We ran r²SCAN on Zn3InAlO6 (#160) (at 300 K) and found that its lattice thermal conductivity within one 100 nm grain (a) is 16 W/(m K), its lattice thermal conductivity within one 100 nm grain (b) is 16 W/(m K) and its lattice thermal conductivity within one 100 nm grain (c) is 4.8 W/(m K).
When Sr3MoO6 (#148) (at 300 K) is calculated with r²SCAN, the lattice thermal conductivity within one 100 nm grain (a) is 3.3 W/(m K), the lattice thermal conductivity within one 100 nm grain (b) is 3.3 W/(m K) and the lattice thermal conductivity within one 100 nm grain (c) is 2.7 W/(m K).
When BaAgScTe3 (Cmcm) (at 300 K) is calculated with r2SCAN+rVV10, the lattice thermal conductivity within one 100 nm grain (a) is 1.4 W/(m K), the lattice thermal conductivity within one 100 nm grain (b) is 0.62 W/(m K) and the lattice thermal conductivity within one 100 nm grain (c) is 0.88 W/(m K).
We ran r²SCAN on BiHfIrO6 (#163) (at 300 K) and found that its lattice thermal conductivity within one 100 nm grain (a) is 1.8 W/(m K), its lattice thermal conductivity within one 100 nm grain (b) is 1.8 W/(m K) and its lattice thermal conductivity within one 100 nm grain (c) is 1.9 W/(m K).
We ran r²SCAN on NiZr2S4 (#8) (at 600 K) and found that its lattice thermal conductivity within one 100 nm grain (a) is 2.1 W/(m K), its lattice thermal conductivity within one 100 nm grain (b) is 4.0 W/(m K) and its lattice thermal conductivity within one 100 nm grain (c) is 3.1 W/(m K).
We ran r2SCAN+rVV10 on BiScTe3 (R3m) (at 600 K) and found that its lattice thermal conductivity within one 100 nm grain (a) is 1.2 W/(m K), its lattice thermal conductivity within one 100 nm grain (b) is 1.2 W/(m K) and its lattice thermal conductivity within one 100 nm grain (c) is 0.27 W/(m K).
We ran r2SCAN+rVV10 on BaAl2Te2Se2 (#66) (at 300 K) and found that its lattice thermal conductivity within one 100 nm grain (a) is 1.8 W/(m K), its lattice thermal conductivity within one 100 nm grain (b) is 0.86 W/(m K) and its lattice thermal conductivity within one 100 nm grain (c) is 0.75 W/(m K).
When RuAsO4 (#109) (at 600 K) is calculated with r²SCAN, the lattice thermal conductivity within one 100 nm grain (a) is 4.2 W/(m K), the lattice thermal conductivity within one 100 nm grain (b) is 4.2 W/(m K) and the lattice thermal conductivity within one 100 nm grain (c) is 6.3 W/(m K).
When calcium indate (#62) (at 300 K) is calculated with r²SCAN, the lattice thermal conductivity within one 100 nm grain (a) is 1.8 W/(m K), the lattice thermal conductivity within one 100 nm grain (b) is 4.5 W/(m K) and the lattice thermal conductivity within one 100 nm grain (c) is 1.9 W/(m K).
We ran r2SCAN+rVV10 on Au2InTe3 (#9) (at 300 K) (remark: metallic, and in good metals electrons carry most of the heat; the lattice part leaves out scattering by electrons, so may be too high) and found that its lattice thermal conductivity within one 100 nm grain (a) is 0.57 W/(m K), its lattice thermal conductivity within one 100 nm grain (b) is 0.54 W/(m K) and its lattice thermal conductivity within one 100 nm grain (c) is 0.62 W/(m K).
When germanium diphosphide (#55) (at 600 K) is calculated with r2SCAN+rVV10, the lattice thermal conductivity within one 100 nm grain (a) is 2.7 W/(m K), the lattice thermal conductivity within one 100 nm grain (b) is 0.71 W/(m K) and the lattice thermal conductivity within one 100 nm grain (c) is 18 W/(m K).
When Ti(PO4)F (#15) (at 300 K) is calculated with r²SCAN, the lattice thermal conductivity within one 100 nm grain (a) is 7.3 W/(m K), the lattice thermal conductivity within one 100 nm grain (b) is 2.8 W/(m K) and the lattice thermal conductivity within one 100 nm grain (c) is 6.5 W/(m K).
When Ca2MgMoO6 (P21/c) (at 300 K) is calculated with r²SCAN, the lattice thermal conductivity within one 100 nm grain (a) is 3.6 W/(m K), the lattice thermal conductivity within one 100 nm grain (b) is 3.4 W/(m K) and the lattice thermal conductivity within one 100 nm grain (c) is 3.8 W/(m K).
When scheelite holmium orthovanadate (at 300 K) is calculated with r²SCAN, the lattice thermal conductivity within one 100 nm grain (a) is 4.8 W/(m K), the lattice thermal conductivity within one 100 nm grain (b) is 4.8 W/(m K) and the lattice thermal conductivity within one 100 nm grain (c) is 4.0 W/(m K).
When BaSrMgP2 (#36) (at 600 K) is calculated with r2SCAN+rVV10, the lattice thermal conductivity within one 100 nm grain (a) is 1.7 W/(m K), the lattice thermal conductivity within one 100 nm grain (b) is 0.87 W/(m K) and the lattice thermal conductivity within one 100 nm grain (c) is 1.2 W/(m K).
We ran r²SCAN on zinc gallium selenide (#111) (at 600 K) and found that its lattice thermal conductivity within one 100 nm grain (a) is 3.5 W/(m K), its lattice thermal conductivity within one 100 nm grain (b) is 3.5 W/(m K) and its lattice thermal conductivity within one 100 nm grain (c) is 2.4 W/(m K).
When I2O5 (P21/c) (at 300 K) is calculated with r2SCAN+rVV10, the lattice thermal conductivity within one 100 nm grain (a) is 1.5 W/(m K), the lattice thermal conductivity within one 100 nm grain (b) is 1.5 W/(m K) and the lattice thermal conductivity within one 100 nm grain (c) is 0.92 W/(m K).
We ran r2SCAN+U on MnGa2TeO8 (#65) (at 300 K) and found that its lattice thermal conductivity within one 100 nm grain (a) is 15 W/(m K), its lattice thermal conductivity within one 100 nm grain (b) is 7.5 W/(m K) and its lattice thermal conductivity within one 100 nm grain (c) is 17 W/(m K).
We ran r2SCAN+rVV10 on 6H-cadmium iodide (#156) (at 300 K) and found that its lattice thermal conductivity within one 100 nm grain (a) is 1.1 W/(m K), its lattice thermal conductivity within one 100 nm grain (b) is 1.1 W/(m K) and its lattice thermal conductivity within one 100 nm grain (c) is 0.29 W/(m K).
We ran r²SCAN on YSc3S6 (#11) (at 600 K) and found that its lattice thermal conductivity within one 100 nm grain (a) is 1.0 W/(m K), its lattice thermal conductivity within one 100 nm grain (b) is 2.2 W/(m K) and its lattice thermal conductivity within one 100 nm grain (c) is 1.4 W/(m K).
When Rb2NaRhCl6 (#164) (at 300 K) is calculated with r2SCAN+rVV10, the lattice thermal conductivity within one 100 nm grain (a) is 0.59 W/(m K), the lattice thermal conductivity within one 100 nm grain (b) is 0.59 W/(m K) and the lattice thermal conductivity within one 100 nm grain (c) is 0.91 W/(m K).
When NiCrF6 (#148) (at 300 K) is calculated with r2SCAN+U, the lattice thermal conductivity within one 100 nm grain (a) is 5.1 W/(m K), the lattice thermal conductivity within one 100 nm grain (b) is 5.1 W/(m K) and the lattice thermal conductivity within one 100 nm grain (c) is 6.9 W/(m K).
When Ti3V2O9 (#15) (at 600 K) is calculated with r2SCAN+U, the lattice thermal conductivity within one 100 nm grain (a) is 3.1 W/(m K), the lattice thermal conductivity within one 100 nm grain (b) is 3.2 W/(m K) and the lattice thermal conductivity within one 100 nm grain (c) is 3.3 W/(m K).
When Sr2VN3 (#15) (at 600 K) is calculated with r²SCAN, the lattice thermal conductivity within one 100 nm grain (a) is 1.5 W/(m K), the lattice thermal conductivity within one 100 nm grain (b) is 0.86 W/(m K) and the lattice thermal conductivity within one 100 nm grain (c) is 1.0 W/(m K).
We ran r²SCAN on low albite (NaAlSi3O8) (at 300 K) and found that its lattice thermal conductivity within one 100 nm grain (a) is 2.0 W/(m K), its lattice thermal conductivity within one 100 nm grain (b) is 1.9 W/(m K) and its lattice thermal conductivity within one 100 nm grain (c) is 1.7 W/(m K).
When AuAl5Te8 (#111) (at 600 K) is calculated with r2SCAN+rVV10, the lattice thermal conductivity within one 100 nm grain (a) is 0.72 W/(m K), the lattice thermal conductivity within one 100 nm grain (b) is 0.72 W/(m K) and the lattice thermal conductivity within one 100 nm grain (c) is 0.25 W/(m K).
We ran r2SCAN+U on Mg14ZnCoO16 (P4/mmm) (at 300 K) and found that its lattice thermal conductivity within one 100 nm grain (a) is 11 W/(m K), its lattice thermal conductivity within one 100 nm grain (b) is 11 W/(m K) and its lattice thermal conductivity within one 100 nm grain (c) is 13 W/(m K).
We ran r²SCAN on LiBeAs (#129) (at 300 K) and found that its lattice thermal conductivity within one 100 nm grain (a) is 7.5 W/(m K), its lattice thermal conductivity within one 100 nm grain (b) is 7.5 W/(m K) and its lattice thermal conductivity within one 100 nm grain (c) is 2.5 W/(m K).
We ran r2SCAN+U on CaV2O(PO4)2 (#62) (at 600 K) and found that its lattice thermal conductivity within one 100 nm grain (a) is 1.5 W/(m K), its lattice thermal conductivity within one 100 nm grain (b) is 1.7 W/(m K) and its lattice thermal conductivity within one 100 nm grain (c) is 0.97 W/(m K).
We ran r²SCAN on LiSr3OsO6 (#167) (at 300 K) and found that its lattice thermal conductivity within one 100 nm grain (a) is 2.4 W/(m K), its lattice thermal conductivity within one 100 nm grain (b) is 2.4 W/(m K) and its lattice thermal conductivity within one 100 nm grain (c) is 2.7 W/(m K).
We ran r2SCAN+rVV10 on barium thioaluminate (#97) (at 600 K) and found that its lattice thermal conductivity within one 100 nm grain (a) is 1.0 W/(m K), its lattice thermal conductivity within one 100 nm grain (b) is 1.0 W/(m K) and its lattice thermal conductivity within one 100 nm grain (c) is 4.2 W/(m K).
When Zn2TeO5 (#15) (at 300 K) is calculated with r²SCAN, the lattice thermal conductivity within one 100 nm grain (a) is 2.5 W/(m K), the lattice thermal conductivity within one 100 nm grain (b) is 2.2 W/(m K) and the lattice thermal conductivity within one 100 nm grain (c) is 3.5 W/(m K).